PBEsol gives NiRhSi4 in P4/mmm a unit cell volume of 83.54 Å³ and a number of formula units Z of 1.
r2SCAN gives AgCa$_{3}$Ga in Cmcm a unit cell volume of 563.6 Å³ and a number of formula units Z of 4.
r2SCAN+rVV10 gives W2TaNaN4 in R-3m, #166 a unit cell volume (hexagonal axes, 24 atoms) of 252.0 Å³.
LDA predicts that Te in Pm-3m has a unit cell volume (1 atom) of 30.96 Å³.
GFN1-xTB (tight binding) gives BiSe in P6$_{3}$/mmc a unit cell volume of 97.65 Å³ and a number of atoms in the cell of 4.
r2SCAN+rVV10 predicts that HgRb$_{2}$Te$_{2}$ in Ibam has a unit cell volume (Z = 4) of 891.0 Å³.
PBEsol predicts that Cu$_{2}$Ga$_{2}$Y in P4/nmm has a unit cell volume of 164.9 Å³, a number of formula units Z of 2 and a volume per atom of 16.49 Å³.
r2SCAN gives BeN$_{2}$Si in Pmc2$_{1}$ a unit cell volume of 66.40 Å³ and a number of atoms in the cell of 8.
PET-MAD-S 1.6 (machine-learned potential) gives Ga$_{2}$NaZn$_{2}$ in I4/mmm a unit cell volume (Z = 2) of 184.7 Å³.
LDA predicts that Ag$_{6}$InSn in P4/mmm has a unit cell volume of 138.8 Å³ and a number of atoms in the cell of 8.
PBEsol predicts that PbLaAl2O6 in R32 has a unit cell volume (hexagonal axes, 30 atoms) of 323.2 Å³.
r2SCAN predicts that HfMg$_{2}$Rh$_{3}$ in P$\bar{3}$m1 has a unit cell volume of 186.2 Å³, a number of formula units Z of 2 and a volume per atom of 15.52 Å³.
r2SCAN gives AuBe5-type Ni$_{5}$Zr in F$\bar{4}$3m a unit cell volume (24 atoms) of 293.8 Å³.
r2SCAN predicts that VRhGa2 in P4/mmm has a unit cell volume (4 atoms) of 56.32 Å³.
PBE+D3(BJ) gives Al$_{7}$As$_{2}$P$_{4}$Sb in Cm a unit cell volume of 623.5 Å³, a number of formula units Z of 2 and a volume per atom of 22.27 Å³.
PBEsol gives Cd$_{3}$Hg$_{2}$Te$_{5}$ in I$\bar{4}$m2 a unit cell volume of 687.6 Å³ and a number of formula units Z of 2.
PET-MAD-S 1.6 (machine-learned potential) gives PtSeO4 in I-4 a unit cell volume of 160.6 Å³, a number of atoms in the cell of 12 and a volume per atom of 13.38 Å³.
BEEF-vdW predicts that rock-salt CsF in Fm$\bar{3}$m has a unit cell volume (Z = 4) of 239.6 Å³.
PET-MAD-S 1.6 (machine-learned potential) predicts that beta-Sn in I4$_{1}$/amd has a unit cell volume of 110.3 Å³ and a number of atoms in the cell of 4.
HSE06+D3(BJ) predicts that ReTiS2Te2 in P3m1, #156 has a unit cell volume (6 atoms) of 124.1 Å³ and a volume per atom of 20.69 Å³.
r2SCAN+U+rVV10 predicts that beta-tungsten oxide (O$_{29}$W$_{10}$) has a unit cell volume of 1072 Å³ and a number of formula units Z of 2.
HSE06 predicts that Ag2Sn in Cmcm has a unit cell volume of 244.6 Å³ and a number of formula units Z of 4.
PBE predicts that Fe3Si in Fm-3m has a unit cell volume (16 atoms) of 175.8 Å³ and a volume per atom of 10.99 Å³.
vdW-DF-cx predicts that KCu4AsS4 in P21 has a unit cell volume of 378.0 Å³ and a number of atoms in the cell of 20.